Computed values

According to r2SCAN+U+rVV10, the (011̄) facet of CuSiO₃ (copper(II) metasilicate) in P1̄ has a surface energy per unit area of 1.06 J/m².

According to r2SCAN+rVV10, ScNiAl₄(110) surface in P2₁/m (11.4 Å film) has a N(E) within ~0.2 eV of E_F of 0.426 states/eV per atom.